Simulation summary

At the r2SCAN+rVV10 level, AgHg2InSe4 in I-42m shows a formation energy of -0.4 eV/atom. According to r²SCAN, Mg4La2PtCd in Amm2 has a formation energy of -0.5 eV/atom. At the r2SCAN+U+rVV10 level, Mn2WO7 in P21/c shows a formation energy of -1.9 eV/atom. At the r²SCAN level, CaMg3Al2 in C2/m shows a formation energy of -0.1 eV/atom. According to r²SCAN, KLi4AlO4 in P21/c has a formation energy of -2.3 eV/atom. According to r2SCAN+rVV10, LiPuSnCl6 in P-31c has a formation energy of -1.9 eV/atom. At the r²SCAN level, Ba2CaPt2 in Immm shows a formation energy of -0.7 eV/atom. At the r2SCAN+rVV10 level, AgMg2InSe4 in Pmn21 shows a formation energy of -1.0 eV/atom. According to r²SCAN, BaMnP2S8 in P-3 has a formation energy of -0.8 eV/atom. At the r²SCAN level, ordered Y2Se0.5Te2.5 in C2/m shows a formation energy of -1.7 eV/atom. According to r2SCAN+rVV10, Sr3PbPo3Te in Pm-3m has a formation energy of -1.5 eV/atom. At the HSE06 level, InGa4AlNP5 in Cm (remark: doubtful: it includes the strain energy of another functional's geometry) shows a formation energy of -0.4 eV/atom. At the r²SCAN level, ordered Ga0.5In0.5F2 in C2/c shows a formation energy of -2.6 eV/atom. At the r²SCAN level, Co8In in I4/mmm shows a formation energy of 0.1 eV/atom. According to r2SCAN+rVV10, Sr2HgPb in Fm-3m has a formation energy of -0.7 eV/atom. According to r2SCAN+rVV10, BaInBi2 in P4/nmm has a formation energy of -0.6 eV/atom.